DFT results

At the PET-OMAD-S (machine-learned potential) level, B3 silver bromide shows a cell volume V (Z = 4) of 231.5 Å³.

According to DFT (PBEsol), Al3B3As4Sb2 (P3m1, no. 156) has a cell volume V (12 atoms) of 236.0 Å³.

At the DFT (PBEsol) level, In4Al3P4As3 (R3m, no. 160) shows a cell volume V (hexagonal axes) of 1019 Å³ and a number of atoms in the cell of 42.

At the DFT (r2SCAN) level, Ba3MgGe2 (Ibam, no. 72) shows a cell volume V of 844.8 Å³ and a number of atoms in the cell of 24.

According to r²SCAN+U, Cs2U3ReO12 (R-3m, no. 166) has a cell volume V (hexagonal axes, Z = 3) of 1013 Å³.

At the revPBE+D3 level, B2 nickel monoaluminide (Pm-3m, no. 221) shows a cell volume V (2 atoms) of 22.92 Å³.

At the DFT (r2SCAN) level, Na2HfSi4O11 (C2/c, no. 15) shows a cell volume V (72 atoms) of 938.2 Å³.

At the DFT (PBEsol) level, Pt3Si2 (P-3m1) shows a cell volume V (Z = 1) of 78.74 Å³.

At the r²SCAN+rVV10 level, Sb2B4O8(C2O4) (P2_1/c, no. 14) shows a cell volume V (Z = 2) of 466.4 Å³ and a volume per atom of 11.66 Å³.

According to PBE0, rock-salt TiC (Fm-3m) has a cell volume V (Z = 4) of 79.68 Å³.

At the PBE+U level, K2CuMn3F12 (R-3m) shows a cell volume V (hexagonal axes) of 894.2 Å³ and a number of formula units Z of 3.

At the r²SCAN+D3(BJ) level, CuSiO3 (copper metasilicate) (Pmma, no. 51) (remark: not the ground state) shows a cell volume V of 112.4 Å³, a number of atoms in the cell of 10 and a volume per atom of 11.24 Å³.

According to GFN1-xTB (tight binding), zinc-blende aluminum arsenide has a cell volume V of 173.7 Å³, a number of formula units Z of 4 and a volume per atom of 21.71 Å³.

According to PBE+D3(BJ), MoSSe (P3m1, no. 156) has a cell volume V (Z = 4) of 221.8 Å³.

At the DFT (r2SCAN) level, Au7Ga (Fm-3m, no. 225) shows a cell volume V (32 atoms) of 555.5 Å³.

According to DFT (r2SCAN), TlInPb2I6 (Amm2, no. 38) has a cell volume V (20 atoms) of 840.9 Å³.